First-principles data

crystal & symmetry & system & theory & remark & result & measured \\
\hline
La2Zn7In & P-4m2 & - & r2SCAN meta-GGA & - & reflectivity (450 nm) 53 %; reflectivity (550 nm) 54 %; reflectivity (633 nm) 55 %; reflectivity (650 nm) 54 % & - \\
CrB-type NbB & - & electrons & HSE06+SOC & - & largest ratio of power factor to scattering time at 300 K 5.6 ×10¹⁰ W/(m K² s); largest ratio of power factor to scattering time at 600 K 21 ×10¹⁰ W/(m K² s); largest ratio of power factor to scattering time at 900 K 40 ×10¹⁰ W/(m K² s) & - \\
ZrSi$_2$ & #181 & using the TaSi$_2$ cell parameters & DFT (PBEsol) & - & room-temperature resistivity 22 μΩ cm & unstrained ZrSi2 (phase not stated): resistivity = 35 μΩ cm (single crystal, high-purity bulk) \\
Pt12AgSb3 & P4/mmm & - & r2SCAN meta-GGA & - & resistivity × MFP, worst axis 33.5 ×10⁻¹⁶ Ω m² & - \\
SrCaMnO4 & I4mm & - & r2SCAN+U & - & electron density-of-states effective mass 1.5 m_0; conduction band effective density of states N$_c$ at 300 K 4.8e+19 per cm³; energy distance to the next-lowest conduction band with the same spin orientation 1.02 eV; m$_h$ 1.9 m_0; m$_{dh}$* 3.6 m_0; 300 K effective density of valence-band states N$_V$ 1.7e+20 per cm³ & - \\
Ca5Rh2Zn5 & C2/m & - & r2SCAN meta-GGA & metallic, and in good metals electrons carry most of the heat & bulk-to-shear modulus ratio 2.29; longitudinal sound velocity v$_L$ 3.93 km/s; v$_t$ 2.06 km/s; average sound speed v$_{avg}$ 2.31 km/s; T$_D$ 241 K; minimal lattice thermal conductivity (k$_{min}$) 0.55 W m⁻¹ K⁻¹ & - \\
Ba$_2$Au$_2$BiAs & #187 & - & r2SCAN+rVV10 & - & interband ε$_2$ at 3 eV 11; interband ε$_2$ at 5 eV 6.5 & - \\
fluorite-type PtAl$_2$ & #225 & Ag$_{Al}$, 1/16 substitution & optPBE-vdW & - & density of electronic states g(E) within roughly 0.4 eV on either side of the Fermi level 0.394 states/eV per atom & - \\
VCr$_3$Al$_2$C$_2$(0001) slab & #156 & outermost layer Al, subsurface Cr, C, Cr, Al and Cr & r2SCAN meta-GGA & - & workfunction 4.3 eV & - \\
CsPbCl3 & I4/mcm & on the lattice of CsPbBr3 & DFT-LDA & - & computed bandgap 2.3 eV & - \\
La$_3$NiIn$_{11}$ & #123 & - & r2SCAN meta-GGA & - & resistivity × MFP, worst axis 31.6 ×10⁻¹⁶ Ω m² & - \\
alpha-Al2O3 & R-3c & O vacancy & PBE0 & - & ε(2+/+) − E$_v$ 3.85 eV; ε(+/0) − E$_v$ 4.43 eV; ε(0/2−) − E$_v$ 8.27 eV & - \\
LaAuGa & #187 & - & r2SCAN meta-GGA & metallic, and in good metals electrons carry most of the heat & bulk-to-shear modulus ratio 2.38; longitudinal sound velocity v$_L$ 3.60 km/s; v$_t$ 1.87 km/s; average sound speed v$_{avg}$ 2.09 km/s; T$_D$ 217 K; minimal lattice thermal conductivity (k$_{min}$) 0.50 W m⁻¹ K⁻¹ & - \\
ordered In$_{0.5}$Al$_{0.25}$Ga$_{0.25}$Se & #1 & - & r2SCAN meta-GGA & - & formation enthalpy -0.7 eV per atom & - \\
ordered MoAs$_{1.5}$P$_{0.5}$ & #8 & - & r2SCAN meta-GGA & - & resistivity × MFP, worst axis 51.7 ×10⁻¹⁶ Ω m² & - \\
Cu$_2$CoPbSe$_4$ & #121 & - & vdW-DF-cx & - & net magnetization 0.3 μB/atom & - \\
SrAsH & #160 & - & DFT (PBEsol) & - & elastic tensor component C$_{13}$ 22.98 GPa; elastic tensor component C$_{33}$ 56.83 GPa; elastic tensor component C$_{44}$ 29.98 GPa; Poisson's ratio ν$_H$ in the Hill approximation 0.252; speed of sound (longitudinal, polycrystalline) 3.959 km/s; speed of sound (shear waves, polycrystal) 2.280 km/s & - \\
Au$_4$SnSb & #1 & - & r2SCAN meta-GGA & - & small-sphere absorption in water over the 400–700 nm range 15 μm²/μm³; small-sphere absorption in water over the 700–1350 nm range 3.5 μm²/μm³ & - \\
In$_2$HfF$_6$ & #164 & - & r2SCAN meta-GGA & - & principal component of the electric field gradient at the indium site -9.38 ×10²¹ V/m²; electric field gradient asymmetry η at the indium nucleus 0.00; In quadrupolar coupling magnitude 175 MHz; highest ν$_{NQR}$(In) 29.2 MHz; principal component of the electric field gradient at the hafnium site -2.89 ×10²¹ V/m²; electric field gradient asymmetry η at the hafnium nucleus 0.00 & - \\
Rb$_2$TlSbF$_6$ & #146 & - & HSE06 hybrid DFT & - & computed minimum direct band gap 5.35 eV; computed E$_g$^SOC 4.82 eV; computed minimum direct band gap with spin-orbit coupling 5.02 eV & - \\
LaAuSi & #119 & - & DFT (PBEsol) & - & elastic tensor component C$_{33}$ 179.9 GPa; elastic tensor component C$_{44}$ 38.17 GPa; direction-averaged ω$_p$ 2.865 eV; in-plane Drude plasma frequency 3.146 eV; c-axis Drude plasma frequency 2.198 eV; directionally averaged resistivity–mean free path product 20.53 10⁻¹⁶ Ω m² & - \\
Ga$_3$Al$_2$P$_2$Bi$_3$ & #160 & - & DFT (PBEsol) & metallic, and in good metals electrons carry most of the heat; the lattice part leaves out scattering by electrons, so may be too high & lowest zone-centre optic mode frequency (negative when imaginary) 24.56 1/cm; isotropic average of the lattice thermal conductivity tensor at 300 K 4.729 W m⁻¹ K⁻¹; 300 K lattice thermal conductivity (LTC) transverse to the c axis 6.001 W m⁻¹ K⁻¹; direction-averaged lattice contribution to the thermal conductivity at 300 K with every element isotopically pure 4.743 W m⁻¹ K⁻¹ & - \\
HfO$_2$ & #29 & (H$_{i}$ + Vac$_{O}$) complex & PBE0 & - & pairing energy for (Vac$_{O}$-H$_{i}$)[3+] from Vac$_{O}$[2+] + H$_{i}$[+] (positive = bound) -0.14 eV; pairing energy for (Vac$_{O}$-H$_{i}$)[−] from Vac$_{O}$[0] + H$_{i}$[−] (positive = bound) 0.72 eV; pairing energy for (Vac$_{O}$-H$_{i}$)[3−] from Vac$_{O}$[2−] + H$_{i}$[−] (positive = bound) 0.54 eV & - \\
Rb$_2$PbO$_3$ & #62 & - & r2SCAN meta-GGA & - & formation enthalpy -1.3 eV per atom & - \\